{"compound": "trigonal NaMg(SO4)2", "space_group": "P-3m1", "method": "r2SCAN meta-GGA", "unit-cell volume (12 atoms) [Å³]": 152.4, "volume per atom [Å³]": 12.70}
{"compound": "trigonal LiCu3In2", "space_group": "P-3m1", "method": "DFT (PBE)", "unit-cell volume [Å³]": 225.2, "number of atoms in the cell": 12}
{"compound": "TlAcTeO6", "space_group": "P-31c", "method": "r2SCAN meta-GGA", "unit-cell volume (18 atoms) [Å³]": 281.0, "volume per atom [Å³]": 15.61}
{"compound": "tetragonal LuSbN2F2", "space_group": "P-4m2", "method": "PBE+rVV10L", "unit-cell volume (6 atoms) [Å³]": 76.35}
{"compound": "tetragonal S", "space_group": "P4_2/mnm", "method": "rev-vdW-DF2", "remark": "doubtful: the k-mesh, or the interpolation on it, may be too coarse", "unit-cell volume (4 atoms) [Å³]": 90.57, "volume per atom [Å³]": 22.64}
{"compound": "monoclinic In2TiCl6", "space_group": "C2/m", "method": "r²SCAN+rVV10", "unit-cell volume [Å³]": 469.7, "number of formula units Z": 2}
{"compound": "MnCd2Al", "space_group": "Fm-3m", "method": "DFT (PBEsol)", "remark": "doubtful", "unit-cell volume [Å³]": 277.3, "number of formula units Z": 4, "volume per atom [Å³]": 17.33}
{"compound": "hexagonal Ti3V2P3", "space_group": "P6_3/mcm", "method": "DFT (PBE)", "unit-cell volume [Å³]": 218.2, "number of atoms in the cell": 16}
{"compound": "monoclinic Ge2Si3", "space_group": "Cm", "method": "DFT (PBEsol)", "unit-cell volume [Å³]": 423.3, "number of formula units Z": 4}
{"compound": "Cs2NaGaI4", "space_group": "P2/m", "method": "DFT (PBEsol)", "unit-cell volume (8 atoms) [Å³]": 345.3, "volume per atom [Å³]": 43.16}
{"compound": "D022 VAl3", "method": "PBE+D3", "unit-cell volume (Z = 2) [Å³]": 113.3, "volume per atom [Å³]": 14.16}
{"compound": "monoclinic TiTe3", "space_group": "P2_1/m", "method": "rev-vdW-DF2", "unit-cell volume (8 atoms) [Å³]": 215.3}
{"compound": "orthorhombic Tl2PdF3Br", "space_group": "Amm2", "method": "WC", "unit-cell volume (Z = 2) [Å³]": 305.9}
{"compound": "tetragonal PbZrF8", "space_group": "I-4m2", "method": "r2SCAN meta-GGA", "unit-cell volume (Z = 2) [Å³]": 253.0}
{"compound": "K2CrO4", "space_group": "Cmcm", "method": "r2SCAN meta-GGA", "unit-cell volume (28 atoms) [Å³]": 496.7}
{"compound": "tetragonal Zr2TiCu3", "space_group": "P4/mmm", "method": "r2SCAN meta-GGA", "unit-cell volume [Å³]": 98.08, "number of atoms in the cell": 6, "volume per atom [Å³]": 16.35}